Simulation summary

## ordered Mg0.5Zn0.5S (Cm, monoclinic)
r²SCAN results
pressure derivative of the band gap: 65.1 meV/GPa
calculated bandgap volume deformation potential αV: -4.43 eV
calculated V(∂Eg^dir/∂V): -4.43 eV
bulk modulus: 68.0 GPa

## Cl6 Ge1 Sc1 Tl1, thin film exposing the (11-20) face, about 10 Å thick (on the ordered crystal's own axes)
vdW-DF3-opt2 results
ionization potential (IP): 6.81 eV

## Ta6Au7C4 (R-3m)
r²SCAN results
magnetic moment: 0.00 μB/atom

## NiTi2O5 (nickel titanium oxide) (Cmcm, orthorhombic)
r2SCAN+U results
bulk-to-shear modulus ratio: 2.48
longitudinal elastic wave velocity (vl): 8.15 km s⁻¹
transverse acoustic velocity: 4.17 km s⁻¹
average speed of sound: 4.67 km s⁻¹
θD: 619 K
minimum lattice thermal conductivity: 1.8 W m-1 K-1

## ordered AlSb0.125As0.875 (F-43m, cubic), aluminum vacancy diffusion, ion charge: 3, path: the easiest
r2SCAN on a learned potential's paths results
Em: 2.02 eV

## Sc2AgAl intermetallic (Fm-3m, cubic)
r²SCAN results
elastic shear modulus: 41.0 GPa
E: 106 GPa
Poisson's ratio (μ): 0.29
ρ_calc: 4.67 g cm⁻³
bulk modulus: 85.1 GPa
universal anisotropy index A^U: 1.8

## NiPd3 (Pnnm)
r2SCAN with spin–orbit coupling results
magnetic hardness parameter κ: 1.48
upper bound on (BH)_max: 33 kJ/m³
spin-only magnetisation: 0.41 T

## ordered Hg0.2Cd0.8Te (R3m, rhombohedral), free carriers (electrons)
r2SCAN with spin–orbit coupling results
remark: The undoped crystal's own electrons and holes change the coefficient by 10 μV/K or more up to 10¹⁸ per cm³ at 900 K, and the second set's often at heavier doping and lower temperature too. Those values hang on the gap, and on giving electrons and holes the same relaxation time. r2SCAN usually makes a gap too narrow. HSE06 gives these bands a gap of 0.75 eV
S (300 K, doping 1e+18 cm⁻³): -147 uV/K
S (300 K, doping 1e+19 cm⁻³): -49 uV/K

## (Ta2O5)0.291(TiO2)0.397(SiO2)0.278(La2O3)0.033 glass
r2SCAN+rVV10 results
remark: a learned potential made the glass; this method failed its lab check; its conductivities tend to be low
Allen-Feldman thermal conductivity at 100 K: 0.362 W m-1 K-1
Allen-Feldman thermal conductivity at 150 K: 0.498 W m-1 K-1
Allen-Feldman thermal conductivity at 200 K: 0.598 W m-1 K-1
Allen-Feldman thermal conductivity at 250 K: 0.673 W m-1 K-1
Allen-Feldman thermal conductivity at 400 K: 0.805 W m-1 K-1
Allen-Feldman thermal conductivity at 500 K: 0.851 W m-1 K-1

## Mo2 O11 P2 (P21/m, monoclinic)
r2SCAN shifted to the HSE06 gap results
threshold energy for direct absorption of 1 per micrometer: 3.18 eV
calculated absorption edge offset above Eg: 0.04 eV
threshold energy for direct absorption of 10 per micrometer: 3.81 eV
absorption coefficient at 589 nm from direct transitions: 0.00 per μm
η_max of an ideal 0.5 μm thick solar cell (direct transitions only): 2.4 %

## MgSSe (Se fraction 0.0625)/InAlP (In fraction 0.4375), (110) orientation, at the in-plane lattice constant of GaAs
HSE06 with spin–orbit coupling results
valence-band edge of MgS0.9375Se0.0625 above that of In0.4375Al0.5625P: -1.785 eV
calculated band gap of MgS0.9375Se0.0625: 4.340 eV
calculated band gap of In0.4375Al0.5625P: 2.196 eV

## SrBiAuTe3 (strontium bismuth gold telluride) (P21/m, monoclinic)
r2SCAN+rVV10 results
electric field gradient Vzz at Sr: 1.78 ×10²¹ V/m²
η of the EFG at Sr: 0.33
magnitude of the Sr quadrupole coupling constant: 13.1 MHz
highest-frequency Sr NQR line: 2.16 MHz
electric field gradient Vzz at Bi: -12.6 ×10²¹ V/m²
η of the EFG at Bi: 0.22

## PbSnTe2 (P4/mmm), (001) surface, ending in SnTe over PbTe, from the bulk band edges
HSE06 results
surface electron affinity (EA): 3.91 eV

## CaY2Pt2 (P4/mbm)
r²SCAN results
plasma frequency ωp: 3.35 eV
square root of the mean-square Fermi velocity: 3.59 ×10⁵ m/s
ρ0λ product: 16.6 ×10⁻¹⁶ Ω m²
minimum plasma frequency: 3.26 eV
largest intraband plasma frequency: 3.52 eV
resistivity–mean free path product along the best axis: 14.7 ×10⁻¹⁶ Ω m²

## Ba2CN2O (R-3m)
MACE-MPA-0 (machine-learned potential) results
volume per atom: 20.8 Å³ per atom

## InP/In0.625Ga0.375As0.4375P0.5625, (001) orientation, at the in-plane lattice constant of InP
HSE06 with spin–orbit coupling results
conduction-band edge of In0.625Ga0.375As0.4375P0.5625 above that of InP: -0.109 eV
valence-band edge of InP above that of In0.625Ga0.375As0.4375P0.5625: -0.268 eV
calculated band gap of InP: 1.384 eV
calculated band gap of In0.625Ga0.375As0.4375P0.5625: 1.007 eV